{"formula": "K2Zn(NH2)4", "sg": "P-1", "case": "(0 0 1) surface plane, terminated by H over H", "xc": "DFT-r2SCAN", "surface energy [J/m2]": 0.13}
{"formula": "CH6N2OS", "sg": "P21/c", "xc": "r2SCAN+rVV10", "electron effective mass [m_e]": 2.40}
{"formula": "In3GaS4", "sg": "R3m", "xc": "RS-DDH", "calculated smallest direct gap [eV]": 1.850}
{"formula": "RbTl2CrBr6", "sg": "R-3", "xc": "r2SCAN+U+rVV10", "magnetic moment [μB/atom]": 0.30}
{"formula": "V2C", "sg": "Pbcn", "case": "(1 1 1) surface plane, terminated by V over V and V", "xc": "DFT-r2SCAN", "outer atoms move out from slab middle (V) [Å]": -0.19}
{"formula": "Rb4K3F8", "sg": "C2/m", "xc": "DFT-HSE06", "calculated gap of one spin [eV]": 7.76}
{"formula": "P21/c La2Si2O7(100) on I222 Ag2BaSnSe4(010)", "xc": "r2SCAN+rVV10 with HSE06 band edges", "valence offset (film less substrate) [eV]": -2.38, "conduction offset (film less substrate) [eV]": 3.69}
{"formula": "LaMnCoC2", "sg": "I-4m2", "xc": "DFT-r2SCAN", "quadrupole coupling size (Mn) [MHz]": 40.3, "highest NQR line (Mn) [MHz]": 12.1, "field gradient Vzz (Co) [×10²¹ V/m²]": 1.58, "field gradient's asymmetry (Co)": 0.00, "quadrupole coupling size (Co) [MHz]": 16.1, "highest NQR line (Co) [MHz]": 3.44}